Computed values

crystal; space group; system; method; remark; result; experimental value
InAlSb2; R3m; +1.5% biaxial strain in the (0001) plane; r²SCAN; -; "strain energy per atom 4.723 meV per atom; ⟨σ∥⟩ (tension positive) 1.522 GPa"; -
Sn4PtS5Se5; Cm; sheet, 1 layer; PET-OMAD-S+D3(BJ) (machine-learned potential); -; cleaving energy 0.6 J/m²; -
La3CuGeSe7; P6_3; -; r2SCAN+rVV10 and r2SCAN; -; "electron Fröhlich coupling constant 1.19; polaron binding energy for electrons 27 meV; effective mass of the electron polaron 0.76 m₀; Frohlich coupling strength for holes 1.56; hole polaron binding energy 35 meV; hole-polaron mass m_pol 1.3 m₀"; -
scandium dihydrogen phosphate (Sc(H2PO4)3); R3c; -; r²SCAN; -; bulk modulus K 51 GPa; -
BaCu2GeS4; I-42m; -; PBEsol+D3(BJ); -; calculated Eg 0.6 eV; BaCu2GeS4 (trigonal): band gap = 2.47 eV
a-Se-Ge-Te-Si (25 at.% Ge, 14 at.% Te and 8 at.% Si, balance Se); -; -; r2SCAN+rVV10; a learned potential made the glass; "density (d) 4.290 g/cc; Young's modulus 18.7 GPa; mean coordination number 2.66; formation energy E_f -0.201 eV per atom"; -
CsAgRuCl6; C2; -; r2SCAN+rVV10; -; "electron DOS mass mde 11 m₀; conduction-band effective DOS at room temperature 9.3e+20 per cm³; separation between the lowest conduction band and the next one of the same spin 0.00 eV; effective mass of a hole (m*h) 5.1 m₀; density-of-states mass md* for holes 6.3 m₀; valence-band effective DOS at room temperature 3.9e+20 per cm³"; -
zinc silicate phase II; -; -; GGA-PBEsol; -; "lowest optical-branch frequency at the BZ center (negative for an imaginary mode) 101.2 cm-1; average high-frequency dielectric constant 3.506; polarization-averaged long-wavelength refractive index 1.873; signed birefringence (nε − nω) -0.024"; "Zn2SiO4 (willemite): refractive index = 1.691 (natural mineral); Zn2SiO4 (willemite, R-3): size of the birefringence = 0.03 (at 589 nm)"
MgTl2O2; R-3m; -; OFR2; -; electron effective mass 0.34 m₀; -
Ca2Sc2Si2O; I4/mmm; -; r²SCAN; -; "elastic constant C11 167 GPa; elastic constant C12 53.5 GPa; elastic constant C13 31.5 GPa; elastic constant C33 120 GPa; elastic constant C44 44.8 GPa; elastic constant C66 80.3 GPa"; -
HfZrAuZn; P4mm; -; PET-OMat-S (machine-learned potential); -; lowest optical-branch frequency at the BZ center (negative for an imaginary mode) 78.27 cm-1; -
SrVGe3; P6_3/mmc; -; r2SCAN + SOC; -; "orbital magnetic moment of vanadium with spins along [120] -0.017 Bohr magnetons; local orbital moment on V for spin quantisation along the c axis -0.013 Bohr magnetons"; -
NbTaCN; P31m; -; r²SCAN; -; density of states within about 0.4 eV of the Fermi energy 0.344 states/eV per atom; -
Zn3STe2; P1; -; r²SCAN; -; relative energy E_rel (reference: C222 ordering) -5.766 meV per atom; -
Mo2Fe3B2; Cmmm; -; r²SCAN; -; "interband part of Im ε(ω) at a photon energy of 3 eV 19; interband part of Im ε(ω) at a photon energy of 5 eV 10"; -
YSc3O6; P21/m; N on O's site, site 2e at 0.92 0.25 0.59; r2SCAN with HSE06 band edges; -; "unpaired electron number in the q = +3 state 2; unpaired electron number in the q = +2 state 1; unpaired electron number in the q = +1 state 0.00; unpaired electron number in the q = 0 state 1; unpaired electron number in the q = -1 state 0.00"; -